{"formula": "TlUVO6", "sg": "No. 14", "xc": "PET-OMat, harmonic, on a structure that the potential relaxed and DFT didn't", "ratio of the lowest phonon gap's upper edge to its lower (1 if there is no gap) by a learned potential": 1.12, "zero-point energy by a learned potential [meV per atom]": 59.1, "vibrational entropy at 298 K by a learned potential [J/(mol K)]": 246.6}
{"formula": "LiAlSiO4", "sg": "No. 82", "xc": "a learned potential, harmonic, on a structure that the potential relaxed and DFT didn't", "ratio of the lowest phonon gap's upper edge to its lower (1 if there is no gap) by a learned potential": 1.01, "zero-point energy by a learned potential [meV per atom]": 95.3, "vibrational entropy at 298 K by a learned potential [J/(mol K)]": 91.7, "experiment": "LiAlSiO4 (eucryptite): standard entropy 103.8 J/(mol K) (298.15 K)"}
{"formula": "Sr2AsF", "sg": "No. 62", "xc": "PET-MAD, harmonic (on a structure that the potential relaxed and DFT didn't)", "ratio of the lowest phonon gap's upper edge to its lower (1 if there is no gap) by a learned potential": 1.11, "zero-point energy by a learned potential [meV per atom]": 28.4, "vibrational entropy at 298 K by a learned potential [J/(mol K)]": 146.8, "harmonic heat capacity at 298 K by a learned potential [J/(mol K)]": 94.4}
{"formula": "TiTaH3", "sg": "No. 129", "case": "element: H", "xc": "PET-OMat, harmonic, on a structure that the potential relaxed and DFT didn't", "ratio of the lowest phonon gap's upper edge to its lower (1 if there is no gap) by a learned potential": 3.35, "zero-point energy by a learned potential [meV per atom]": 147.1, "vibrational entropy at 298 K by a learned potential [J/(mol K)]": 67.5, "mean frequency of H's vibrations by a learned potential [cm⁻¹]": 1198, "mean force constant of H by a learned potential [N/m]": 86, "root-mean-square displacement of H along one axis at 0 K by a learned potential [Å]": 0.1207}
{"formula": "Ba2ZnGeSi2", "sg": "No. 44", "xc": "PET-OMAD, harmonic (on a structure that the potential relaxed and DFT didn't)", "ratio of the lowest phonon gap's upper edge to its lower (1 if there is no gap) by a learned potential": 1.05, "zero-point energy by a learned potential [meV per atom]": 26.9, "vibrational entropy at 298 K by a learned potential [J/(mol K)]": 237.0, "harmonic heat capacity at 298 K by a learned potential [J/(mol K)]": 141.6}
{"formula": "GdO(OH)", "sg": "No. 62", "xc": "PET-OMat, harmonic (on a structure that the potential relaxed and DFT didn't)", "ratio of the lowest phonon gap's upper edge to its lower (1 if there is no gap) by a learned potential": 1.5, "zero-point energy by a learned potential [meV per atom]": 114.2, "vibrational entropy at 298 K by a learned potential [J/(mol K)]": 82.0, "harmonic heat capacity at 298 K by a learned potential [J/(mol K)]": 69.6}
{"formula": "LiWSbO6", "sg": "No. 113", "xc": "a learned potential, harmonic, on a structure that the potential relaxed and DFT didn't", "ratio of the lowest phonon gap's upper edge to its lower (1 if there is no gap) by a learned potential": 1.03, "zero-point energy by a learned potential [meV per atom]": 77.1, "vibrational entropy at 298 K by a learned potential [J/(mol K)]": 154.8}
{"formula": "Ca3B2AsH9", "sg": "No. 4", "xc": "a learned potential, harmonic, on a structure that the potential relaxed and DFT didn't", "ratio of the lowest phonon gap's upper edge to its lower (1 if there is no gap) by a learned potential": 1.04, "zero-point energy by a learned potential [meV per atom]": 165.2, "vibrational entropy at 298 K by a learned potential [J/(mol K)]": 219}
{"formula": "MgV2O4", "sg": "No. 82", "xc": "PET-OMat, harmonic (on a structure that the potential relaxed and DFT didn't)", "ratio of the lowest phonon gap's upper edge to its lower (1 if there is no gap) by a learned potential": 1.14, "zero-point energy by a learned potential [meV per atom]": 65.3, "vibrational entropy at 298 K by a learned potential [J/(mol K)]": 136.5, "harmonic heat capacity at 298 K by a learned potential [J/(mol K)]": 134.4}
{"formula": "Li8SrSi", "sg": "No. 166", "case": "element: Sr", "xc": "PET-MAD, harmonic (on a structure that the potential relaxed and DFT didn't)", "ratio of the lowest phonon gap's upper edge to its lower (1 if there is no gap) by a learned potential": 1.04, "zero-point energy by a learned potential [meV per atom]": 44.4, "vibrational entropy at 298 K by a learned potential [J/(mol K)]": 274, "harmonic heat capacity at 298 K by a learned potential [J/(mol K)]": 219, "mean frequency of Sr's vibrations by a learned potential [cm⁻¹]": 73}
{"formula": "YNiGa4", "sg": "No. 63", "case": "element: Ni", "xc": "a learned potential, harmonic, on a structure that the potential relaxed and DFT didn't", "ratio of the lowest phonon gap's upper edge to its lower (1 if there is no gap) by a learned potential": 1, "zero-point energy by a learned potential [meV per atom]": 28.2, "vibrational entropy at 298 K by a learned potential [J/(mol K)]": 213.0, "mean frequency of Ni's vibrations by a learned potential [cm⁻¹]": 196, "root-mean-square displacement of Ni along one axis at 298 K by a learned potential [Å]": 0.079}
{"formula": "CsHg4Cl5", "sg": "No. 12", "xc": "PET-MAD, harmonic (on a structure that the potential relaxed and DFT didn't)", "ratio of the lowest phonon gap's upper edge to its lower (1 if there is no gap) by a learned potential": 1.43, "zero-point energy by a learned potential [meV per atom]": 19.0, "vibrational entropy at 298 K by a learned potential [J/(mol K)]": 499, "harmonic heat capacity at 298 K by a learned potential [J/(mol K)]": 242}
{"formula": "KAuBr4", "sg": "No. 14", "xc": "a learned potential, harmonic, on a structure that the potential relaxed and DFT didn't", "ratio of the lowest phonon gap's upper edge to its lower (1 if there is no gap) by a learned potential": 1.52, "zero-point energy by a learned potential [meV per atom]": 20.4, "vibrational entropy at 298 K by a learned potential [J/(mol K)]": 284.4}
{"formula": "MoGeSi", "sg": "No. 129", "case": "element: Ge", "xc": "a learned potential, harmonic, on a structure that the potential relaxed and DFT didn't", "ratio of the lowest phonon gap's upper edge to its lower (1 if there is no gap) by a learned potential": 1, "zero-point energy by a learned potential [meV per atom]": 48.5, "vibrational entropy at 298 K by a learned potential [J/(mol K)]": 69.6, "mean frequency of Ge's vibrations by a learned potential [cm⁻¹]": 181, "root-mean-square displacement of Ge along one axis at 298 K by a learned potential [Å]": 0.063}
{"formula": "CaYNiH5", "sg": "I4mm", "case": "element: H", "xc": "a learned potential, harmonic, on a structure that the potential relaxed and DFT didn't", "ratio of the lowest phonon gap's upper edge to its lower (1 if there is no gap) by a learned potential": 2.12, "zero-point energy by a learned potential [meV per atom]": 124.6, "vibrational entropy at 298 K by a learned potential [J/(mol K)]": 108.0, "mean frequency of H's vibrations by a learned potential [cm⁻¹]": 970, "root-mean-square displacement of H along one axis at 298 K by a learned potential [Å]": 0.148}
{"formula": "Mg3Zr2N3", "sg": "I4/mmm", "xc": "PET-MAD, harmonic (on a structure that the potential relaxed and DFT didn't)", "ratio of the lowest phonon gap's upper edge to its lower (1 if there is no gap) by a learned potential": 1, "zero-point energy by a learned potential [meV per atom]": 57.6, "vibrational entropy at 298 K by a learned potential [J/(mol K)]": 160.8, "harmonic heat capacity at 298 K by a learned potential [J/(mol K)]": 163.2}
{"formula": "Nb2GeB2", "sg": "No. 187", "case": "element: Ge", "xc": "a learned potential, harmonic, on a structure that the potential relaxed and DFT didn't", "ratio of the lowest phonon gap's upper edge to its lower (1 if there is no gap) by a learned potential": 1.59, "zero-point energy by a learned potential [meV per atom]": 68.1, "vibrational entropy at 298 K by a learned potential [J/(mol K)]": 95.0, "mean frequency of Ge's vibrations by a learned potential [cm⁻¹]": 179, "root-mean-square displacement of Ge along one axis at 298 K by a learned potential [Å]": 0.067}
{"formula": "Rb4CdP2", "sg": "No. 166", "case": "element: Rb", "xc": "PET-OMAD, harmonic (on a structure that the potential relaxed and DFT didn't)", "ratio of the lowest phonon gap's upper edge to its lower (1 if there is no gap) by a learned potential": 1.21, "zero-point energy by a learned potential [meV per atom]": 18.6, "vibrational entropy at 298 K by a learned potential [J/(mol K)]": 346.5, "harmonic heat capacity at 298 K by a learned potential [J/(mol K)]": 169.4, "mean frequency of Rb's vibrations by a learned potential [cm⁻¹]": 62, "root-mean-square displacement of Rb along one axis at 298 K by a learned potential [Å]": 0.192}
{"formula": "CsBaBiF6", "sg": "No. 11", "xc": "PET-MAD, harmonic (on a structure that the potential relaxed and DFT didn't)", "ratio of the lowest phonon gap's upper edge to its lower (1 if there is no gap) by a learned potential": 1.08, "zero-point energy by a learned potential [meV per atom]": 32.7, "vibrational entropy at 298 K by a learned potential [J/(mol K)]": 317.7, "harmonic heat capacity at 298 K by a learned potential [J/(mol K)]": 207.9}
{"formula": "TiCl2F", "sg": "No. 131", "xc": "a learned potential, harmonic, on a structure that the potential relaxed and DFT didn't", "ratio of the lowest phonon gap's upper edge to its lower (1 if there is no gap) by a learned potential": 1.23, "zero-point energy by a learned potential [meV per atom]": 43.3, "vibrational entropy at 298 K by a learned potential [J/(mol K)]": 116.4}
{"formula": "CaIrZnH6", "sg": "No. 216", "case": "element: H", "xc": "PET-MAD, harmonic (on a structure that the potential relaxed and DFT didn't)", "ratio of the lowest phonon gap's upper edge to its lower (1 if there is no gap) by a learned potential": 1.76, "zero-point energy by a learned potential [meV per atom]": 146.1, "vibrational entropy at 298 K by a learned potential [J/(mol K)]": 157.5, "harmonic heat capacity at 298 K by a learned potential [J/(mol K)]": 114.3, "mean frequency of H's vibrations by a learned potential [cm⁻¹]": 1116}
{"formula": "LiZr2MoIn2", "sg": "P4/mmm", "xc": "a learned potential, harmonic, on a structure that the potential relaxed and DFT didn't", "ratio of the lowest phonon gap's upper edge to its lower (1 if there is no gap) by a learned potential": 1.34, "zero-point energy by a learned potential [meV per atom]": 30.2, "vibrational entropy at 298 K by a learned potential [J/(mol K)]": 211.2}
{"formula": "ZnCoFe4O8", "sg": "F-43m", "case": "element: Fe", "xc": "PET-OMat, harmonic, on a structure that the potential relaxed and DFT didn't", "ratio of the lowest phonon gap's upper edge to its lower (1 if there is no gap) by a learned potential": 1, "zero-point energy by a learned potential [meV per atom]": 63.3, "vibrational entropy at 298 K by a learned potential [J/(mol K)]": 260, "mean frequency of Fe's vibrations by a learned potential [cm⁻¹]": 246, "mean force constant of Fe by a learned potential [N/m]": 241, "root-mean-square displacement of Fe along one axis at 0 K by a learned potential [Å]": 0.0392}
{"formula": "BaMg2Tl2", "sg": "No. 139", "case": "element: Ba", "xc": "PET-MAD, harmonic (on a structure that the potential relaxed and DFT didn't)", "ratio of the lowest phonon gap's upper edge to its lower (1 if there is no gap) by a learned potential": 1.48, "zero-point energy by a learned potential [meV per atom]": 21.4, "vibrational entropy at 298 K by a learned potential [J/(mol K)]": 221.5, "harmonic heat capacity at 298 K by a learned potential [J/(mol K)]": 120.5, "mean frequency of Ba's vibrations by a learned potential [cm⁻¹]": 75, "root-mean-square displacement of Ba along one axis at 298 K by a learned potential [Å]": 0.111}